DFT results

compound; space group; system; functional; remark; result
Mg2Zr7C3N6; P-31m; -; DFT-PBEsol; -; "shear modulus G 162 GPa; tensile modulus 391 GPa"
Au(111) on BaO-ended BaSnO3(001) (cubic perovskite structure); -; -; r2SCAN+rVV10 with HSE06 band edges; -; barrier height Φ_Bn 1.06 eV
TiCu5Zn2; I4/mmm; -; DFT-r2SCAN; -; "plasma energy ħω_p 4.32 eV; root-mean-square Fermi velocity 5.46 ×10⁵ m/s; ρ_0λ product 15.5 ×10⁻¹⁶ Ω m²; ħω_p,min 2.51 eV; largest principal value of ω_p 4.99 eV; figure of merit ρλ along the optimal transport axis 11.9 ×10⁻¹⁶ Ω m²"
TaNbCu3Al3; P4mm; +3% biaxial strain in the (001) plane, other dimensions held; PET-OMAD-S (machine-learned potential); -; frequency of the lowest Γ-point optical mode (negative values denote imaginary frequencies) 92.42 cm⁻¹
LaY3Cu2; P4/mmm; -; DFT-r2SCAN; -; E_f -0.1 eV/atom
a-Ge46S35Se19; -; -; DFT-r2SCAN; a learned potential made the glass; static dielectric constant 16.120
MnCPH6Cl3; P1; -; r2SCAN+rVV10; -; "E_hull 0.0 meV/atom; crystal binding energy relative to isolated atoms 3.39 eV/atom; crystal density 2.04 g cm⁻³"
Ir2HfMg; Fm-3m; -; AM05; -; theoretical VBM–CBM gap 0.0 eV
C6H6Cl6FeO9Ru2; P-1; -; DD-RSH-CAM; -; theoretical VBM–CBM gap 6.0 eV
SnZn2GeN4 (010) surface; Pmn2_1; terminated by Zn2N2 over SnGeN, from the bulk band edges; DFT-HSE06; -; surface electron affinity 4.1 eV
Sb2Te(0001)/BaZnO2(0001); -; -; r2SCAN+rVV10; this method failed a lab check: work of separation; interface separation energy 0.75 J m⁻²
Ti6In2O; P-3m1; started as C2/m; DFT-PBEsol; -; "density of electronic states g(E) within roughly 0.2 eV on either side of the Fermi level 1.112 states/eV per atom; ΔE (vs. P-3m1 phase) 0.00 meV/atom"
AgPtSr2; Amm2; -; DFT-r2SCAN; -; "small-sphere absorption in water over the 400–700 nm range 23 μm²/μm³; small-sphere absorption in water over the 700–1350 nm range 9.3 μm²/μm³"
Bi2SeS2; R-3m; -; the study of doping limits (r2SCAN+rVV10, against HSE06's band edges); -; "n-type doping limit (E_CBM − E_F) -0.183 eV; lowest Fermi level attainable by p-type doping, referenced to the VBM 0.37 eV"
ZrI2Br; Cmcm; -; r2SCAN+rVV10; -; "electric field gradient V_zz at Zr -11.4 ×10²¹ V/m²; EFG asymmetry parameter η at the Zr site 0.11; abs(C_Q) for Zr 48.6 MHz; highest ν_NQR(Zr) 14.5 MHz; electric field gradient V_zz at I -16.9 ×10²¹ V/m²; EFG asymmetry parameter η at the I site 0.92"
Ba2ZnAs2(110) on top of trigonal La2O3(0001); -; -; r2SCAN+rVV10 with HSE06 band edges; -; "ΔE_v (Ba2ZnAs2 relative to La2O3) 3.47 eV; ΔE_c (Ba2ZnAs2 relative to La2O3) -0.683 eV"